Simulation summary

* LaSi₂/GaAs(110) stack: r2SCAN with HSE06 band edges (remark: this method failed a lab check: a barrier's change between two contacts on one III–V crystal; this method failed a lab check: a barrier's change between two nitrides or other such compounds on Si or Ge) φBn 0.31 eV, φBp 0.91 eV
* RhSn2 on Ga2AsP(001): r2SCAN with HSE06 band edges (remark: this method failed its lab check) φBn 1.23 eV, φBp 0.57 eV